BaLaAuSe3 (Cmcm, #63)
functional: r²SCAN+rVV10
quadrupole coupling size (La): 16.5 MHz
highest NQR line (La): 3.50 MHz

La2Ni3ZnGe4 (P-4m2, #115)
functional: r²SCAN
quadrupole coupling size (Zn): 5.66 MHz
highest NQR line (Zn): 1.70 MHz

K2Mn2US6 (C2/m, #12)
functional: r²SCAN
quadrupole coupling size (Mn): 11.5 MHz
highest NQR line (Mn): 3.31 MHz

Ti2PdCu3Al2 (P-4m2, #115)
functional: r²SCAN
quadrupole coupling size (Pd): 13.8 MHz
highest NQR line (Pd): 4.15 MHz
field gradient Vzz (Al): -0.40 ×10²¹ V/m²
field gradient's asymmetry (Al): 0.76
quadrupole coupling size (Al): 1.42 MHz
highest NQR line (Al): 0.390 MHz

LaMnNiGe2 (I-4m2, #119)
functional: r²SCAN
quadrupole coupling size (Mn): 1.41 MHz
highest NQR line (Mn): 0.423 MHz
field gradient Vzz (Ni): 0.50 ×10²¹ V/m²
field gradient's asymmetry (Ni): 0.00
quadrupole coupling size (Ni): 1.96 MHz
highest NQR line (Ni): 0.982 MHz

BiCoS2 (R-3m, #166)
functional: r²SCAN
quadrupole coupling size (Co): 26.1 MHz
highest NQR line (Co): 5.60 MHz
field gradient Vzz (S): 2.90 ×10²¹ V/m²
field gradient's asymmetry (S): 0.00
quadrupole coupling size (S): 4.87 MHz
highest NQR line (S): 2.43 MHz

LaPdO3 (R-3c)
functional: r²SCAN
quadrupole coupling size (O): 8.28 MHz
highest NQR line (O): 2.48 MHz

RbTcO2F4 (P-421m, #113)
functional: r²SCAN+rVV10
quadrupole coupling size (Tc): 34.5 MHz
highest NQR line (Tc): 5.45 MHz
field gradient Vzz (O): 8.53 ×10²¹ V/m²
field gradient's asymmetry (O): 0.36
quadrupole coupling size (O): 5.28 MHz
highest NQR line (O): 1.54 MHz